Calculated properties

Q: What does r²SCAN with HSE06 band edges give for the point defect Mg_i in dolomite calcium magnesium carbonate (remark: further charges may be stable)?
A: The number of unpaired spins in charge state +2 is 0.00, the number of unpaired spins in charge state +1 is 1 and the number of unpaired spins in charge state 0 is 0.00.

Task: estimate the r²SCAN+rVV10 with HSE06 band edges result for the point defect Cl_O in C15H12Br2N2O3 (space group #9) (site 4a at 0.22 0.09 0.71).
Answer: number of unpaired spins in charge state +1 0.00, number of unpaired spins in charge state 0 1 and number of unpaired spins in charge state -1 0.00

Q: What does r²SCAN with HSE06 band edges give for F on O's site in Pb3O4 (space group P42/mbc) (site 8h at 0.09 0.63 0)?
A: The number of unpaired spins in charge state +1 is 0.00, the number of unpaired spins in charge state 0 is 1 and the number of unpaired spins in charge state -1 is 0.00.

Q: What does r²SCAN+rVV10 with HSE06 band edges give for the point defect V_Rb in AuRbSe (space group #63) (remark: further charges may be stable)?
A: The number of unpaired spins in charge state 0 is 1 and the number of unpaired spins in charge state -1 is 0.00.

Q: What does r²SCAN with HSE06 band edges give for the point defect V_O in O6RhSbSr2 (space group #14) (site 4e at 0.25 0.72 0.46) (remark: further charges may be stable)?
A: The number of unpaired spins in charge state 0 is 0.00 and the number of unpaired spins in charge state -1 is 1.

Q: What does r²SCAN with HSE06 band edges give for the point defect V_Ag in AgGaS5Zn3 (space group #1) (site 1a at 0.5 0.13 0.4) (remark: further charges may be stable)?
A: The number of unpaired spins in charge state 0 is 1 and the number of unpaired spins in charge state -1 is 0.00.

Q: What does r²SCAN+rVV10 with HSE06 band edges give for the point defect Sc_i in Sb3ScTe6 (space group #166) (remark: further charges may be stable)?
A: The number of unpaired spins in charge state +3 is 0.00, the number of unpaired spins in charge state +2 is 1 and the number of unpaired spins in charge state +1 is 0.00.

Task: estimate the r²SCAN+rVV10 with HSE06 band edges result for the point defect Mn_Sb in antimony trisulfide (space group #12) (site 4i at 0.13 0 0.49) (remark: further charges may be stable).
Answer: number of unpaired spins in charge state +1 3, number of unpaired spins in charge state 0 4 and number of unpaired spins in charge state -1 5

Task: estimate the r²SCAN with HSE06 band edges result for the point defect Vac_V in scheelite-type yttrium orthovanadate.
Answer: number of unpaired spins in charge state +2 1, number of unpaired spins in charge state +1 0.00, number of unpaired spins in charge state 0 1, number of unpaired spins in charge state -1 0.00 and number of unpaired spins in charge state -2 1

Q: What does r²SCAN+rVV10 with HSE06 band edges give for the point defect As_S in anorpiment (arsenic trisulfide) (site 2i at 0.5 0.12 0.76)?
A: The number of unpaired spins in charge state +1 is 0.00, the number of unpaired spins in charge state 0 is 1 and the number of unpaired spins in charge state -1 is 0.00.

Q: What does r²SCAN with HSE06 band edges give for the point defect Al_Zr in N2O3Zr3 (space group #63) (site 4c at 0 0.19 0.25) (remark: further charges may be stable)?
A: The number of unpaired spins in charge state 0 is 1 and the number of unpaired spins in charge state -1 is 0.00.

Task: estimate the r²SCAN with HSE06 band edges result for the point defect Mo_Ta in Pt3Se8Ta2 (space group #55) (remark: further charges may be stable).
Answer: number of unpaired spins in charge state +1 0.00 and number of unpaired spins in charge state 0 1

Q: What does r²SCAN+rVV10 with HSE06 band edges give for the point defect V_Ag in AgCl2Cs (space group #63) (remark: further charges may be stable)?
A: The number of unpaired spins in charge state 0 is 1 and the number of unpaired spins in charge state -1 is 0.00.

Task: estimate the r²SCAN+rVV10 with HSE06 band edges result for the point defect Ag_Ga in Ag2AlGaSe4 (space group #82).
Answer: number of unpaired spins in charge state 0 2, number of unpaired spins in charge state -1 1 and number of unpaired spins in charge state -2 0.00

Task: estimate the r²SCAN with HSE06 band edges result for interstitial Ti in TiSn3O8 (space group Immm) (remark: further charges may be stable).
Answer: number of unpaired spins in charge state +4 0.00, number of unpaired spins in charge state +3 1 and number of unpaired spins in charge state +2 0.00

Q: What does r²SCAN+rVV10 with HSE06 band edges give for the point defect V_In in AgInP2Se6 (space group #163)?
A: The number of unpaired spins in charge state -2 is 1 and the number of unpaired spins in charge state -3 is 0.00.